Calculated properties

* GaAl6P7 in R3, neutral Al vacancy (site 2 of 2), 28-atom cell: DFT-r2SCAN mean outward NN displacement Δr around the defect 0.009 Å, greatest distance moved by any host atom 0.032 Å
* Zr4CoRu3 in P4/mmm: r²SCAN with spin–orbit coupling orbital moment per Co atom (M ∥ c) 0.053 Bohr magnetons, m_orb(Co) for M ∥ a 0.053 Bohr magnetons
* Ca₂Au₁₇ in R3̄m, no. 166: DFT-r2SCAN Fermi-level density of states 0.23 per eV per atom
* junction between β-Al₀.₅In₀.₅GaO₃ and β-In₀.₂₅Ga₁.₇₅O₃ (substrate: β-Ga₂O₃(010)): a dielectric-dependent hybrid with spin–orbit coupling conduction band discontinuity ΔE_c (positive if higher in β-In₀.₂₅Ga₁.₇₅O₃) -0.102 eV, calculated energy gap of β-Al₀.₅In₀.₅GaO₃ 4.691 eV, calculated energy gap of β-In₀.₂₅Ga₁.₇₅O₃ 4.846 eV
* AgTa₃S₆ in P6₃/mcm, no. 193: DFT-r2SCAN spectral reflectance R(λ) at 450 nm 32 %, spectral reflectance R(λ) at 550 nm 28 %, spectral reflectance R(λ) at 633 nm 24 %, spectral reflectance R(λ) at 650 nm 24 %
* PrSi₂ in I4₁/amd, no. 141: DFT-r2SCAN ε′(633 nm) -6.7, ε_2 at 633 nm 22
* Pb₃HgSe₂Te₂ in Amm2, no. 38: DFT (LDA) (remark: doubtful: it includes the strain energy of another functional's geometry) ΔH_f -0.3 eV atom⁻¹
* In5Se in Cm, (010) surface, 7.7 Å film: DFT-r2SCAN (remark: doubtful: the cells may differ in a second way, such as a distortion that only some of them made, so their differences needn't come from the stated change) workfunction 4.1 eV
* Bi₂AsS₂ in C2/m, no. 12, Bi-site vacancy, site 4i at 0.27 0 0.83, in the growth that favours it most: r²SCAN+rVV10 with HSE06 band edges (remark: further charges may be stable) defect formation energy E^f for a mid-gap Fermi level 1.69 eV
* NbCoRuZn in F4̄3m, no. 216: DFT-r2SCAN ΔH_f -0.2 eV atom⁻¹
* TaZrVN₃ in P3, no. 143: PET-OMat-S (machine-learned potential) lowest optical-branch frequency at the BZ center (negative for an imaginary mode) 150.0 cm-1
* GaSb: DFT-PBE TO phonon frequency at Γ 210 cm-1 [measured: zone-centre TO phonon = 230 cm⁻¹ (zincblende)]
* HgIn₄P₄S in R3m, no. 160, at 600 K: r²SCAN+rVV10 a-axis lattice thermal conductivity 2.6 W/mK, lattice thermal conductivity along the b axis 2.6 W/mK, phonon thermal conductivity parallel to c 0.73 W/mK
* Hg2Tl2Te in R-3m: r²SCAN+rVV10 average volume per atom 31 Å3/atom
* WNiCu₂ in Pmmn, no. 59: DFT-r2SCAN average volume per atom 12 Å3/atom
* Rb2Pt3S4 in Fmmm, -3% biaxial strain in the (001) plane, other dimensions held: DFT-PBEsol strain energy 15.74 meV/atom, average in-plane normal stress (+ tensile, − compressive) -3.473 GPa
* Cd₂Si₂As₃P in C2, no. 5, n-type conduction: r²SCAN with spin–orbit coupling maximum power factor divided by relaxation time at 300 K with a Seebeck coefficient magnitude of at least 100 μV/K 4.1 ×10¹⁰ W/(m K² s), maximum power factor divided by relaxation time at 600 K with a Seebeck coefficient magnitude of at least 100 μV/K 50 ×10¹⁰ W/(m K² s)
* Pd₆GeSi₂ in P6̄2m, no. 189: OFR2 ΔH_f -0.6 eV atom⁻¹
* KYP₂O₇ in Cmcm, no. 63, hole carriers: HSE06 with spin–orbit coupling thermoelectric power at 600 K and a carrier density of 1e+18 cm⁻³ 791 uV/K, thermoelectric power at 600 K and a carrier density of 1e+19 cm⁻³ 593 uV/K, thermoelectric power at 600 K and a carrier density of 1e+20 cm⁻³ 396 uV/K, thermoelectric power at 600 K and a carrier density of 1e+21 cm⁻³ 208 uV/K
* Ag2Zr(SeO3)2F2 in Cmce, N on O's site, site 8f at 0 0.24 0.92, in equilibrium with the phases into which the crystal would decompose: r²SCAN with HSE06 band edges defect formation energy E^f for a mid-gap Fermi level 3.05 eV
* Cu₂Zn₃ in P3̄m1, no. 164: DFT-r2SCAN CIE L* 88, CIELAB red-green coordinate a* -3, CIE 1976 b* coordinate 17, C*_ab 17
* RuPd₃Pt₄ in I4/mmm, no. 139: DFT-r2SCAN magnetization M 0.0 μB per atom
* Cs4Na2ScGaF12 in R-3m: DFT-r2SCAN hull distance 0.0 meV/atom, cohesive energy 4.45 eV atom⁻¹, mass per unit volume 4.37 g cm⁻³
* antiperovskite Co₃CuN: DFT-PBEsol electrical resistivity at 300 K 47 μΩ-cm
* tetragonal TlInTe₂ in I4/mcm, no. 140, at 4.5 GPa: DFT-PBEsol (remark: without LO-TO splitting) highest-frequency Γ mode without LO–TO splitting 194 cm-1
* RhHg₃ in Cmmm, no. 65: r²SCAN+rVV10 average volume per atom 21 Å3/atom
* VCo₃S₄ in P4̄3m, no. 215: MACE-MPA-0 (machine-learned potential) ΔH_f -0.5 eV atom⁻¹
* KLuO₂ in R3̄m, no. 166: DFT-r2SCAN specific heat at constant volume at 298 K 0.347 kJ/(kg K)
* Ag₃ScCl₆ in R3̄, no. 148: DFT-HSE06 calculated band gap E_g 4.3 eV
* ZnNiF₅ in C2/c, no. 15: r²SCAN+U largest local spin moment inside an integration sphere 0.97 Bohr magnetons, energy of the most stable non-altermagnetic spin configuration with respect to the most stable altermagnetic one -2.0 meV per magnetic atom
* CaLa₂CBi in P4/mmm, no. 123: r²SCAN+rVV10 worst-axis ρ_0λ 25.9 ×10⁻¹⁶ Ω m²
* MgCd₂ZnTe₃S in Cm, no. 8: HSE03 calculated band gap E_g 1.6 eV